First-principles data

InAl3N3As [R3m] (+1.5% biaxial strain in the (0001) plane) was studied in r2SCAN, where its softest optical mode frequency at q = 0 (negative if unstable) equals 82.71 cm-1. O4Pb2V [#139] (in the unit cell of Ba2VO4) was studied in r2SCAN, where its softest optical mode frequency at q = 0 (negative if unstable) equals -163.9 cm-1.